First-principles data

PBEsol+DMFT run on In2CuGa3O6 (No. 12), +1.5% biaxial strain in the (001) plane finished: Sommerfeld coefficient γ = 9.18 mJ/(mol K²)
PBEsol+DMFT run on Ni4Zn (No. 87) finished: Sommerfeld coefficient γ = 54.90 mJ/(mol K²)
PBEsol+DMFT run on RhCu3Pd2 (No. 123) finished: Sommerfeld coefficient γ = 22.398 mJ/(mol K²)
PBEsol+DMFT run on V6SiAs (No. 200) finished: Sommerfeld coefficient γ = 30.104 mJ/(mol K²)
PBEsol+DMFT run on NbCu3 (No. 194) finished: Sommerfeld coefficient γ = 12.476 mJ/(mol K²)
PBEsol+DMFT run on TaW2Mo3Co7 (No. 160) finished: Sommerfeld coefficient γ = 54.94 mJ/(mol K²)
PBEsol+DMFT run on Co3Al2 (No. 166), -0.8% uniaxial strain along [0001] finished: Sommerfeld coefficient γ = 45.195 mJ/(mol K²)
PBEsol+DMFT run on Au3Pd (No. 69) finished: Sommerfeld coefficient γ = 2.756 mJ/(mol K²)
PBEsol+DMFT run on PtCo2PdNi4 (No. 47), -1% uniaxial strain along [100] finished: Sommerfeld coefficient γ = 189.20 mJ/(mol K²)
PBEsol+DMFT run on Mn5Pt (No. 65) finished: Sommerfeld coefficient γ = 67.98 mJ/(mol K²)
PBEsol+DMFT run on Co2PdPt5 (I4/mmm), +2.4% uniaxial strain along [001], other dimensions held finished: Sommerfeld coefficient γ = 210.00 mJ/(mol K²)
PBEsol+DMFT run on Sc3CoIn2 (No. 123), at 10 GPa finished: Sommerfeld coefficient γ = 12.996 mJ/(mol K²)
PBEsol+DMFT run on MnGa (No. 198), on the lattice of MnSi finished: Sommerfeld coefficient γ = 39.02 mJ/(mol K²)
PBEsol+DMFT run on CoSe2 (C2/m), at 6 GPa finished: Sommerfeld coefficient γ = 2.541 mJ/(mol K²) [lab value: CoSe2 (phase not stated) at ambient pressure: Sommerfeld coefficient = 11.01 mJ/(mol K²) (polycrystal)]
PBEsol+DMFT run on V6N2O (No. 162) finished: Sommerfeld coefficient γ = 21.186 mJ/(mol K²)
PBEsol+DMFT run on NiSn (No. 194) finished: Sommerfeld coefficient γ = 2.944 mJ/(mol K²)
PBEsol+DMFT run on Zr3PtRh2Zn3 (No. 189), on the lattice of Zr3PtNi2Zn3 finished: Sommerfeld coefficient γ = 15.111 mJ/(mol K²)
PBEsol+DMFT run on NbAu4 (I4/m) finished: Sommerfeld coefficient γ = 15.260 mJ/(mol K²)
PBEsol+DMFT run on V2ZrS5Te (No. 156), on the lattice of V2MoS5Te finished: Sommerfeld coefficient γ = 35.136 mJ/(mol K²)
PBEsol+DMFT run on Co2NiAl3 (No. 123) finished: Sommerfeld coefficient γ = 11.922 mJ/(mol K²)
PBEsol+DMFT run on NiAl (No. 198) finished: Sommerfeld coefficient γ = 1.776 mJ/(mol K²)
PBEsol+DMFT run on TiIr (No. 65) finished: Sommerfeld coefficient γ = 3.804 mJ/(mol K²)
PBEsol+DMFT run on Ti3InO (No. 63) finished: Sommerfeld coefficient γ = 9.715 mJ/(mol K²)
PBEsol+DMFT run on Ni3GaVSe8 (No. 160) finished: Sommerfeld coefficient γ = 20.90 mJ/(mol K²)
PBEsol+DMFT run on NiPtSi2 (No. 31) finished: Sommerfeld coefficient γ = 2.684 mJ/(mol K²)
PBEsol+DMFT run on Co2NiAl (Fm-3m), +0.8% uniaxial strain along [111] finished: Sommerfeld coefficient γ = 52.36 mJ/(mol K²)
PBEsol+DMFT run on Rh7Pt2 (P-31m) finished: Sommerfeld coefficient γ = 36.531 mJ/(mol K²)
PBEsol+DMFT run on TiWMoCo (No. 44), on the lattice of TiNbMoCo finished: Sommerfeld coefficient γ = 18.424 mJ/(mol K²)
PBEsol+DMFT run on CaMg3CuSe5 (No. 44) finished: Sommerfeld coefficient γ = 6.71 mJ/(mol K²)
PBEsol+DMFT run on Ni4LiSb (No. 12) finished: Sommerfeld coefficient γ = 18.714 mJ/(mol K²)
PBEsol+DMFT run on MgWCo4Ga2 (No. 123) finished: Sommerfeld coefficient γ = 52.216 mJ/(mol K²)
PBEsol+DMFT run on Ti2ZnN MAX phase finished: Sommerfeld coefficient γ = 5.240 mJ/(mol K²)